Simulation summary

formula; theory; volume of the unit cell [Å³]; number of formula units Z
SC16 AlAs; DFT (PBE); 346.4; 8